Simulation summary

compound	space group	functional	result
NbRuRhSn	I-4m2	DFT-r2SCAN	orbital-resolved DOS at EF for Nb 4d (eV⁻¹ per Nb atom) 0.62; orbital-resolved DOS at EF for Ru 4d (eV⁻¹ per Ru atom) 0.32; orbital-resolved DOS at EF for Rh 4d (eV⁻¹ per Rh atom) 0.33; orbital-resolved DOS at EF for Sn 5s (eV⁻¹ per Sn atom) 0.006; orbital-resolved DOS at EF for Sn 5p (eV⁻¹ per Sn atom) 0.11
Ni2Ga2Si	P-3m1	DFT-r2SCAN	orbital-resolved DOS at EF for Ni 3d (eV⁻¹ per Ni atom) 0.26; orbital-resolved DOS at EF for Ga 4s (eV⁻¹ per Ga atom) 0.034; orbital-resolved DOS at EF for Ga 4p (eV⁻¹ per Ga atom) 0.13; orbital-resolved DOS at EF for Si 3p (eV⁻¹ per Si atom) 0.23
MnVYGe2	No. 119	DFT-r2SCAN	orbital-resolved DOS at EF for Y 4d (eV⁻¹ per Y atom) 0.57; orbital-resolved DOS at EF for V 3d (eV⁻¹ per V atom) 1.70; orbital-resolved DOS at EF for Mn 3d (eV⁻¹ per Mn atom) 0.56; orbital-resolved DOS at EF for Ge 4s (eV⁻¹ per Ge atom) 0.026; orbital-resolved DOS at EF for Ge 4p (eV⁻¹ per Ge atom) 0.18
Ti2HfAs	No. 63	DFT-r2SCAN	orbital-resolved DOS at EF for Hf 5d (eV⁻¹ per Hf atom) 0.47; orbital-resolved DOS at EF for Ti 3d (eV⁻¹ per Ti atom) 0.83; orbital-resolved DOS at EF for As 4s (eV⁻¹ per As atom) 0.011; orbital-resolved DOS at EF for As 4p (eV⁻¹ per As atom) 0.039
MoTi3As4	No. 164	DFT-r2SCAN	orbital-resolved DOS at EF for Ti 3d (eV⁻¹ per Ti atom) 0.99; orbital-resolved DOS at EF for Mo 4d (eV⁻¹ per Mo atom) 0.77; orbital-resolved DOS at EF for As 4s (eV⁻¹ per As atom) 0.005; orbital-resolved DOS at EF for As 4p (eV⁻¹ per As atom) 0.066
Cr2V	No. 63	DFT-r2SCAN	orbital-resolved DOS at EF for V 3d (eV⁻¹ per V atom) 0.94; orbital-resolved DOS at EF for Cr 3d (eV⁻¹ per Cr atom) 0.36
Mo3NbTa	No. 12	DFT-r2SCAN	orbital-resolved DOS at EF for Ta 5d (eV⁻¹ per Ta atom) 0.45; orbital-resolved DOS at EF for Nb 4d (eV⁻¹ per Nb atom) 0.46; orbital-resolved DOS at EF for Mo 4d (eV⁻¹ per Mo atom) 0.37
Sn3GaIr4Y2	No. 115	DFT-r2SCAN	orbital-resolved DOS at EF for Y 4d (eV⁻¹ per Y atom) 0.86; orbital-resolved DOS at EF for Ir 5d (eV⁻¹ per Ir atom) 0.53; orbital-resolved DOS at EF for Ga 4s (eV⁻¹ per Ga atom) 0.040; orbital-resolved DOS at EF for Ga 4p (eV⁻¹ per Ga atom) 0.61; orbital-resolved DOS at EF for Sn 5s (eV⁻¹ per Sn atom) 0.038; orbital-resolved DOS at EF for Sn 5p (eV⁻¹ per Sn atom) 0.40
ZnZr3C2	No. 194	DFT-r2SCAN	orbital-resolved DOS at EF for Zr 4d (eV⁻¹ per Zr atom) 0.54; orbital-resolved DOS at EF for Zn 3d (eV⁻¹ per Zn atom) 0.012; orbital-resolved DOS at EF for C 2p (eV⁻¹ per C atom) 0.10
PtNi2Mn	No. 123	DFT-r2SCAN	orbital-resolved DOS at EF for Mn 3d (eV⁻¹ per Mn atom) 0.27; orbital-resolved DOS at EF for Ni 3d (eV⁻¹ per Ni atom) 0.48; orbital-resolved DOS at EF for Pt 5d (eV⁻¹ per Pt atom) 0.28
Ca2Pd7P4	Pmn21	DFT-r2SCAN	orbital-resolved DOS at EF for Ca 3d (eV⁻¹ per Ca atom) 0.30; orbital-resolved DOS at EF for Pd 4d (eV⁻¹ per Pd atom) 0.37; orbital-resolved DOS at EF for P 3p (eV⁻¹ per P atom) 0.55
Ag2Pd3Mg2	No. 166	DFT-r2SCAN	orbital-resolved DOS at EF for Pd 4d (eV⁻¹ per Pd atom) 0.16; orbital-resolved DOS at EF for Ag 4d (eV⁻¹ per Ag atom) 0.045
CaAg4ZnIn2	R-3m	DFT-r2SCAN	orbital-resolved DOS at EF for Ca 3d (eV⁻¹ per Ca atom) 0.47; orbital-resolved DOS at EF for Ag 4d (eV⁻¹ per Ag atom) 0.048; orbital-resolved DOS at EF for Zn 3d (eV⁻¹ per Zn atom) 0.005; orbital-resolved DOS at EF for In 5s (eV⁻¹ per In atom) 0.063; orbital-resolved DOS at EF for In 5p (eV⁻¹ per In atom) 0.58
Ba2Ni4Ga3Ge	P-4m2	DFT-r2SCAN	orbital-resolved DOS at EF for Ba 5d (eV⁻¹ per Ba atom) 0.41; orbital-resolved DOS at EF for Ni 3d (eV⁻¹ per Ni atom) 0.72; orbital-resolved DOS at EF for Ga 4s (eV⁻¹ per Ga atom) 0.064; orbital-resolved DOS at EF for Ga 4p (eV⁻¹ per Ga atom) 0.51; orbital-resolved DOS at EF for Ge 4s (eV⁻¹ per Ge atom) 0.035; orbital-resolved DOS at EF for Ge 4p (eV⁻¹ per Ge atom) 0.57
NiCrB3	No. 63	DFT-r2SCAN	orbital-resolved DOS at EF for Cr 3d (eV⁻¹ per Cr atom) 0.58; orbital-resolved DOS at EF for Ni 3d (eV⁻¹ per Ni atom) 0.50; orbital-resolved DOS at EF for B 2p (eV⁻¹ per B atom) 0.097
MnSe2	Cmce	r2SCAN+rVV10	orbital-resolved DOS at EF for Mn 3d (eV⁻¹ per Mn atom) 0.17; orbital-resolved DOS at EF for Se 4p (eV⁻¹ per Se atom) 0.30